First-principles data

HSE06 fit to orders, Monte Carlo gives CaLaFeWO6 (space group Pc) (transition: Curie) a Curie temperature by the fit to orders in HSE06 of 125 K.